Simulation summary

HSE06 gives CaCs2S4Zn2 in C2/m, #12 (under uniaxial strain of -1% in the [010] direction) a theoretical direct gap Eg,dir of 3.581 eV, an energy relative to the unstrained structure of 0.514 meV atom⁻¹ and a uniaxial tensile stress (negative in compression) of -0.613 GPa. LDA gives Pb2STe3Zn2 in Pm, #6 a theoretical direct gap Eg,dir of 0.263 eV. GW (G₀W₀@HSE06) predicts that Bi2Si2O7 in C2/m has a theoretical direct gap Eg,dir of 4.237 eV. HSE06 predicts that Pb3SSeSnTe2 in Pmm2, #25 (biaxial ε∥ = +0.8%, (001) plane) has a theoretical direct gap Eg,dir of 0.491 eV, an energy relative to the unstrained structure of 1.175 meV atom⁻¹ and a mean in-plane stress σ∥ (positive = tensile) of 0.741 GPa. DD-PBE0 predicts that BeCaO2 in I-42d (+1.5% biaxial strain in the (001) plane, other dimensions held) has a theoretical direct gap Eg,dir of 7.316 eV and a median optical transition energy of 12.24 eV. HSE06 predicts that Cu2Au2SnPbO4 in C2 has a theoretical direct gap Eg,dir of 1.907 eV and a hole conductivity effective mass (directional harmonic mean) of 0.728 m0. GAM gives the (110) surface of MgGa2GeO6 in C2/c (12.9 Å film) a theoretical direct gap Eg,dir of 2.487 eV. GW (G₀W₀@r²SCAN) gives AgAsO3 in R-3, #148 a theoretical direct gap Eg,dir of 2.293 eV.